Simulation summary

monoclinic KI3 (C2/m) by PBE → conventional cell volume 1911 Å³, number of atoms in the cell 32, volume per atom 59.71 Å³
rhombohedral Li7Sn (R-3m) by PBE → cell volume V (hexagonal axes) 895.2 Å³, number of formula units Z 6
orthorhombic Cs3VO4 (Imm2) by HSE06 → volume of the unit cell 391.2 Å³, number of formula units Z 2, volume per atom 24.45 Å³
Ti3Cu2Al2 (I4mm) by PBEsol → volume of the conventional unit cell 203.4 Å³, number of formula units Z 2
tetragonal La2PtCuN (P4/mmm) by PET-OMat-S (machine-learned potential) → unit cell volume (Z = 1) 101.1 Å³
tetragonal WRh2Ni (I4/mmm) by r2SCAN → conventional cell volume 107.0 Å³, number of atoms in the cell 8, volume per atom 13.38 Å³
tetragonal In3GaSe4 (I-42m) by PBEsol → unit cell volume 408.6 Å³, number of atoms in the cell 16, volume per atom 25.53 Å³
hexagonal LaPbP (P-6m2) by PBE → unit-cell volume (Z = 1) 82.62 Å³